formula  symmetry  system  expt.  method  result
KHTeOF4  P21  -  -  r²SCAN  centroid of the K-projected phonon DOS 121 cm^-1; centroid of the H-projected phonon DOS 1673 cm^-1; centroid of the Te-projected phonon DOS 181 cm^-1; centroid of the O-projected phonon DOS 463 cm^-1; centroid of the F-projected phonon DOS 249 cm^-1
CaLa2Se4  I-42d  -  -  r2SCAN+rVV10 and r2SCAN  Fröhlich coupling constant α for electrons 1.45; electron polaron stabilization energy 38 meV; effective mass of the electron polaron 0.78 m_e; averaged LO-phonon energy ELO 26 meV
Cs3Ce3SnSe8  R-3m, no. 166  -  -  r2SCAN+rVV10  degree of transport spin polarisation -37 %
CaSn2Te3  P-3m1, no. 164  -  -  r²SCAN  average electron effective mass 0.19 m_e
Sc4Co5Al  P4/mmm, no. 123  -  -  r²SCAN  volume per atom 14.7 A^3/atom
Sr2YAlS5  Cmc21, no. 36  (010) slab, S-terminated, with S beneath, from the bulk band edges  -  HSE  surface ionization potential 7.33 eV
ScZr2N2  R-3m, no. 166  -  -  r²SCAN  volume per atom 14.3 A^3/atom
ordered CuIn0.5Al0.5Se2  I-4, no. 82  -  -  r2SCAN with HSE06 band edges  p-type doping limit above the VBM -0.14 eV; EC − EF at the n-type dopability limit 0.40 eV
ScTiSn  P4/nmm, no. 129  -  -  r²SCAN  formation energy from the elements -0.59 eV atom⁻¹
ScWN3  P21/m, no. 11  electrons  -  r2SCAN + SOC  Seebeck coefficient (1e+18 cm⁻³ doping, 900 K) -650 μV/K; Seebeck coefficient (1e+19 cm⁻³ doping, 900 K) -453 μV/K; Seebeck coefficient (1e+20 cm⁻³ doping, 900 K) -266 μV/K; Seebeck coefficient (1e+21 cm⁻³ doping, 900 K) -130 μV/K
Cu2GeS2Se  Imm2, no. 44  +1% (001) biaxial strain  -  r2SCAN+D3(BJ)-ATM  volume per atom 19.2 A^3/atom
Li2V6O15  C2/m, no. 12  -  -  HSE  theoretical spin-resolved band gap (one channel) 3.71 eV
Cs2LiCr3F12  R-3m, no. 166  -  -  r2SCAN+U shifted to the HSE06 gap  refractive index in the long-wavelength limit 1.52; high-frequency dielectric constant ε∞ 2.32; index of refraction n for 589 nm light 1.54; Δn (long-wavelength limit) 0.040; birefringence Δn at 589 nm 0.042; νd 64
EuTe  Pm-3m  -  EuTe (Fm-3m): formation enthalpy -389.9 kJ/mol, or -2.021 eV/atom  r2SCAN+rVV10  formation energy from the elements -1.72 eV atom⁻¹
cubic HfO2(111)/cubic GeTe(100)  -  -  -  r2SCAN+rVV10  work of separation (WoS) 0.33 J/m^2; shortest distance across the interface 2.00 Å; interface dipole barrier -0.30 eV
MgSTe (Te fraction 0.875)/Zn0.0625Cd0.75Mg0.1875Te interface (substrate: CdTe(110))  -  -  -  HSE06 + SOC  conduction band discontinuity ΔEc (positive if higher in Zn0.0625Cd0.75Mg0.1875Te) -0.493 eV; valence band discontinuity ΔEv (positive if higher in MgS0.125Te0.875) -0.503 eV; theoretical band gap of MgS0.125Te0.875 2.531 eV; theoretical band gap of Zn0.0625Cd0.75Mg0.1875Te 1.535 eV